DFT results

Ba4CaMg5 (P4/mmm) by r²SCAN -> states at the Fermi level 0.78 per eV per atom
Rh4Pt3Zn (C2/m) by r²SCAN -> states at the Fermi level 1.28 per eV per atom
HoPt2In (P63/mmc) by r²SCAN -> states at the Fermi level 0.54 per eV per atom
Cs3IBr (P21/m) by r2SCAN+rVV10 -> states at the Fermi level 0.21 per eV per atom